Hf3PtS8, neutral platinum antisite on the hafnium site (site 1 of 2) in a sheet, calculated in a cell of 36 atoms by DFT (r2SCAN) -> conduction band minimum below the vacuum level 5.04 eV
θ-Al2O3, missing oxygen atom by hybrid DFT (HSE06) -> total magnetization for charge state q = +2 0 Bohr magnetons, total magnetization for charge state q = 0 0 Bohr magnetons, total magnetization for charge state q = -1 1 Bohr magnetons
VCrFe [P4/nmm] by DFT (r2SCAN) (remark: metallic, and in good metals electrons carry most of the heat) -> ratio of bulk to shear moduli (K/G) 1.30, P-wave velocity VP 6.20 km/s, vt 3.82 km/s, Debye sound velocity vD 4.21 km/s, T_Debye 539 K, κph,min 1.4 W m-1 K-1
CaRu2GeAs [I4mm], +1% biaxial strain in the (100) plane by DFT-PBEsol -> DOS near EF (about ±0.2 eV) 0.556 states/eV per atom, strain energy 2.185 meV per atom, average in-plane stress (tensile positive) 1.942 GPa
Zr3SiO8 [I-42m], missing zirconium atom, 4d site at (0, 0.5, 0.25) by r²SCAN with HSE06 band edges (remark: further charges may be stable) -> (−3/−4) charge transition level above the VBM 1.73 eV, (−3/−4) charge transition level below the CBM 3.93 eV
ζ-Nb2O5, hydrogen at an interstitial site by hybrid DFT (HSE06) (remark: further charges may be stable) -> (+1/0) charge transition level above the VBM 3.56 eV, (+1/0) charge transition level below the CBM 0.54 eV
MgInAlTe4 [I-4] by DFT (r2SCAN) -> powder SHG coefficient 44.0 pm/V, max. d_SHG (all polarizations parallel) 60.1 pm/V, Miller's delta 0.196 pm/V
anti-Ruddlesden-Popper Sr4Sb2O [I4/mmm] by hybrid DFT (HSE06) -> theoretical minimum vertical gap between the valence and conduction bands 1.69 eV, theoretical band gap with SOC 1.35 eV, theoretical smallest direct gap including spin–orbit coupling (SOC) 1.49 eV